Task: estimate the PBE0 result for HfNb₂O₁₀W in P4 (at 10 GPa).
Answer: theoretical minimum direct energy gap 4.080 eV and median ħω of optical transitions 9.591 eV

Q: What does hybrid DFT (HSE06) give for KSe₂Y in R3̄m?
A: The theoretical minimum direct energy gap is 3.682 eV.

Q: What does rVV10 give for C₄H₁₂F₄O₂Se₂Sn₂ in P1̄ (at 1.5 GPa)?
A: The theoretical minimum direct energy gap is 3.712 eV.

Q: What does AM05 give for AgIPbSe in R3m?
A: The theoretical minimum direct energy gap is 1.487 eV.

Task: estimate the hybrid DFT (HSE06) result for Al₄N₃P in P4̄3m.
Answer: theoretical minimum direct energy gap 0.721 eV

Q: What does evGW@r²SCAN give for Ag₂O₄Zn in I4₁/a?
A: The theoretical minimum direct energy gap is 2.272 eV.

Q: What does HISS give for AlAsB₅P₅ in Pm?
A: The theoretical minimum direct energy gap is 0.938 eV.

Task: estimate the hybrid DFT (HSE06) result for AsB₂P in I4̄2d.
Answer: theoretical minimum direct energy gap 2.081 eV

Q: What does hybrid DFT (HSE06) give for MoN2 in P-6m2?
A: The theoretical minimum direct energy gap is 1.782 eV.

When CaF2 (Fm-3m) is measured, the smallest direct gap is 11.7 eV (fluorite, single crystal, Γ15-Γ1 interband transition, above exciton peak, reflection spectra).
Q: What does mTASK give for calcium difluoride (CaF₂) in Fm3̄m?
A: The theoretical minimum direct energy gap is 11.32 eV.

Task: estimate the MS1 result for Pb₄SSeTe₂ in Imma (+4.5% shear strain between [010] and [001]).
Answer: theoretical minimum direct energy gap 0.429 eV

Task: estimate the hybrid DFT (HSE06) result for the (010) face of Ag₂RaSe₄Sn in I222 (11.3 Å film).
Answer: theoretical minimum direct energy gap 2.004 eV

Q: What does r²SCAN+D3(BJ) give for S₃SeW₂ in R3m (R3m order with 20% unlike pairs)?
A: The theoretical minimum direct energy gap is 1.147 eV.

Task: estimate the hybrid DFT (HSE06) result for CdPb₂S₃ in I4/mmm (+0.5% biaxial strain in the (110) plane).
Answer: theoretical minimum direct energy gap 1.554 eV, energy difference ΔE with respect to the unstrained lattice 0.394 meV atom⁻¹ and average of the two in-plane principal stresses (tension taken as positive) 0.513 GPa

Q: What does hybrid DFT (HSE06) give for Al₂BN₃ in Cc (+2% biaxial strain in the (100) plane, other dimensions held)?
A: The theoretical minimum direct energy gap is 4.521 eV.

Q: What does hybrid DFT (HSE06) give for AlN₄Sc₃ in I4/mmm?
A: The theoretical minimum direct energy gap is 1.404 eV.

Q: What does DFT (PBEsol) give for GaAl2As3 in I-4m2 (at 2 GPa)?
A: The theoretical minimum direct energy gap is 1.326 eV.

As measured, unstrained Ca2SnO4 (Pbam) has a band gap of 5.05 eV.
Task: estimate the DFT (PBEsol) result for Ca2SnO4 in Pbam (+1.5% biaxial strain in the (001) plane).
Answer: theoretical minimum direct energy gap 2.840 eV

Task: estimate the hybrid DFT (HSE06) result for B₂NP in P3m1.
Answer: theoretical minimum direct energy gap 1.889 eV

Task: estimate the DFT (r2SCAN) result for Lu₂Se₇Si₂ in C2/m.
Answer: theoretical minimum direct energy gap 1.491 eV

Task: estimate the r²SCAN+D3(BJ) result for Pt₃SSe₉Zr₂ in Cm.
Answer: theoretical minimum direct energy gap 0.783 eV

Task: estimate the HISS result for Ti3HfSSe7 in Cm (on the lattice of Sn3HfSSe7) (remark: doubtful: the cells may differ in a second way, such as a distortion that only some of them made, so their differences needn't come from the stated change).
Answer: theoretical minimum direct energy gap 1.279 eV

Q: What does hybrid DFT (HSE06) give for the (112̄0) face of AsAuCa in P6₃mc (8.8 Å film)?
A: The theoretical minimum direct energy gap is 1.147 eV.

Q: What does hybrid DFT (HSE06) give for GaLiS₄Zn₂ in I4̄2m?
A: The theoretical minimum direct energy gap is 3.712 eV.